First-principles data

1. ZrVB4 (P6/mmm): DFT (r2SCAN) atomic volume 9.0 Å3/atom
2. Ag₂Pd (I4/mmm, No. 139): DFT (PBEsol) minimum eigenvalue of the electron-phonon resistivity tensor ρ_e-ph at 300 K 2.04 micro-ohm cm, electrical resistivity anisotropy ratio (max/min) 1.02, Ziman resistivity ρ_e-ph at T = 77 K 0.36 micro-ohm cm, relative temperature coefficient of the electron-phonon resistivity, d(ln ρ)/dT, at 300 K 0.354 % per K, τ_Drude(300 K) 45.6 fs, DFT-PBEsol intraband plasma frequency 7.19 eV
3. FHOZn (Pnma, No. 62): hybrid DFT (HSE06) calculated bandgap 4.82 eV [experimental value: FHOZn (Pna21): optical gap = 3.6 eV (298 K, direct transition assumed in Tauc analysis, UV-Vis Tauc plot)]
4. Nb2InC MAX phase (P63/mmc): DFT (r2SCAN) heat of formation -0.55 eV/atom